Computed values

rhombohedral Na3U4O12 (space group R-3, #148) by r2SCAN+U shifted to the HSE06 gap -> RI (long-wavelength limit) 2.03, ion-clamped dielectric constant 4.13, index of refraction n for 589 nm light 2.09, optical anisotropy Δn in the long-wavelength limit 0.001, birefringence at 589 nm 0.001, Abbe number (ν_d) 25